DFT results

According to r2SCAN, Zr₃NiRhCuAl₃ in P6̄, hexagonal has a real part ε_1 of the complex permittivity for 633 nm light of -0.56 and an ε″(633 nm) of 26.

At the PBEsol + spin-orbit coupling level, ThRh in Cmcm shows a bulk resistivity at room temperature of 16.0 μΩ-cm.

At the r2SCAN level, LiLuPdSi in F4̄3m, cubic shows an electron occupation of the 3p subshell per silicon atom of 3.3 and an occupied Si 3p band center relative to the valence band maximum of -2.91 eV.

At the HSE06 level, Zr₂MnZn in P4/mmm, tetragonal shows an elastic stiffness c13 of 90.67 GPa, an elastic stiffness c33 of 206.7 GPa, an elastic stiffness c44 of 84.15 GPa, a polycrystalline Poisson's ratio ν (Hill average) of 0.275, a polycrystalline longitudinal elastic wave velocity v_l of 5.524 km s⁻¹ and a polycrystalline transverse sound velocity of 3.077 km s⁻¹.

At the r2SCAN+rVV10 level, CsRbB₂Cl₈ in P3̄, trigonal shows an occupied Cl 3p band center relative to the valence band maximum of -1.47 eV.

According to r2SCAN, Am₄Zr₃O₁₂ in P1̄, triclinic has a volume per atom of 14.2 Å³/atom.

At the TM level, neutral Hf on the W site (Hf_W) in HfTa₂WSi₂ in Fmm2, orthorhombic (36-atom supercell) shows a DOS near E_F (about ±0.4 eV) of 0.581 states/eV per atom.

At the r2SCAN level, Ca₂AgAu₄Zn₃ in P4̄m2, tetragonal shows a Bader volume averaged over Ca sites of 14.4 Å³, a Bader volume averaged over Ag sites of 20.6 Å³, a Bader volume averaged over Au sites of 26.4 Å³ and a Bader volume averaged over Zn sites of 15.8 Å³.

At the PBEsol level, Ti₄C₃O in Cmmm, orthorhombic shows a calculated VBM–CBM gap of 0.00 eV.

According to r2SCAN+rVV10, P4O6 in P21/m has an E_above_hull of 191 meV per atom, a cohesive energy (E_coh) of 4.75 eV per atom and a ρ of 2.46 g/cm^3. In the lab, it shows a cohesive energy of 4393.7 kJ/mol (enthalpy of atomisation at 298 K) and a density of 2.135 g/cm³ (294 K, dilatometry).

According to r2SCAN + spin-orbit coupling, holes in Sr2Bi2O2Te3 in C2/m (remark: The undoped crystal's own electrons and holes change the coefficient by 10 μV/K or more up to 10¹⁹ per cm³ at 900 K, and the second set's often at heavier doping and lower temperature too. Those values hang on the gap, and on giving electrons and holes the same relaxation time. r2SCAN usually makes a gap too narrow. HSE06 gives these bands a gap of 0.84 eV) has a thermopower at 600 K for a doping level of 1e+18 cm⁻³ of 547 μV/K, a thermopower at 600 K for a doping level of 1e+19 cm⁻³ of 359 μV/K, a thermopower at 600 K for a doping level of 1e+20 cm⁻³ of 184 μV/K and a thermopower at 600 K for a doping level of 1e+21 cm⁻³ of 62 μV/K.

According to r2SCAN, a Nb₃Fe₂₀B₆(100) slab in Fm3̄m, cubic has a surface energy of 2.81 J/m^2.